formula & symmetry & method & remark & bulk/shear modulus ratio & P-wave velocity VP [km s⁻¹] & transverse elastic wave velocity vt [km s⁻¹] & mean acoustic wave velocity [km s⁻¹] & characteristic Debye temperature Θ [K] & κ_min [W/mK] \\
\hline
Ti6CuSe2 & #189 & r2SCAN & metallic, and in good metals electrons carry most of the heat & 1.90 & 6.31 & 3.51 & 3.91 & 465 & 1.2 \\
Mn3SnC & #221 & r2SCAN & metallic, and in good metals electrons carry most of the heat & 1.53 & 4.95 & 2.93 & 3.24 & 403 & 1.1 \\
eta-W4Ni2C & - & r2SCAN & metallic, and in good metals electrons carry most of the heat & 2.13 & 5.76 & 3.09 & 3.45 & 441 & 1.2 \\
La4BiAs2P & #10 & r²SCAN+rVV10 & metallic, and in good metals electrons carry most of the heat & 1.65 & 4.36 & 2.52 & 2.80 & 267 & 0.53 \\
HgAsP & #160 & r²SCAN+rVV10 & - & 1.96 & 2.71 & 1.50 & 1.67 & 170 & 0.37 \\
TiPd3Al2 & #123 & r2SCAN & metallic, and in good metals electrons carry most of the heat & 3.04 & 5.49 & 2.63 & 2.96 & 359 & 1.0 \\
AgSbSe3 & C2/m & r²SCAN+rVV10 & metallic, and in good metals electrons carry most of the heat & 3.84 & 2.93 & 1.29 & 1.45 & 145 & 0.34 \\
Rb2Mg2S3 & C2/m & r²SCAN+rVV10 & - & 2.01 & 4.36 & 2.38 & 2.66 & 263 & 0.56 \\
NaTm(SeO4)2 & #2 & r2SCAN & - & 2.07 & 4.79 & 2.60 & 2.90 & 367 & 1.0 \\
Sr3Al2Sb4 & #15 & r²SCAN+rVV10 & - & 1.73 & 3.92 & 2.24 & 2.49 & 232 & 0.46 \\
Pt2GaGe & #11 & r2SCAN & metallic, and in good metals electrons carry most of the heat & 2.49 & 4.12 & 2.11 & 2.36 & 278 & 0.73 \\
C12H10CoKN10 & C2/c & r²SCAN+rVV10 & - & 2.37 & 4.41 & 2.29 & 2.56 & 337 & 0.97 \\
Sr2Cu(BO3)2 & #14 & r2SCAN & - & 2.60 & 5.47 & 2.76 & 3.09 & 399 & 1.1 \\
PtAlO4 & #109 & r2SCAN & - & 2.12 & 7.04 & 3.79 & 4.23 & 588 & 1.8 \\
HfTiIr2Cu2Ga2 & #115 & r2SCAN & metallic, and in good metals electrons carry most of the heat & 5.26 & 4.38 & 1.70 & 1.93 & 235 & 0.72 \\
NpO2 & Fm-3m & r2SCAN & - & 3.06 & 5.23 & 2.50 & 2.81 & 352 & 1.0 \\